DFT results

r²SCAN predicts that Mo3KTe3 [P63/m] has a bulk modulus of 30 GPa. r²SCAN predicts that MgNa2KH5 [Immm] has an electron effective mass m* of 0.56 m₀.